Computed values

Task: estimate the PBEsol result for N3Ta2Zr in No. 46.
Answer: unit-cell volume (Z = 4) 282.4 Å³

Task: estimate the r2SCAN result for Fe3Ti2Y in No. 123.
Answer: unit-cell volume 86.01 Å³ and number of atoms in the cell 6